Ziman's formula (on r²SCAN's electron-phonon coupling, with PBEsol's spin-orbit correction) predicts that trigonal GaInTe (P3m1) has a rise of the phonon-limited resistivity with temperature at 300 K in r2SCAN, with any correction for spin-orbit coupling of 0.341 % per K.

Ziman's formula (on r²SCAN's electron-phonon coupling, with PBEsol's spin-orbit correction) predicts that hexagonal AlB₈HfMg₂ (P6/mmm) (spin-orbit: if heavy) has a rise of the phonon-limited resistivity with temperature at 300 K in r2SCAN, with any correction for spin-orbit coupling of 0.591 % per K.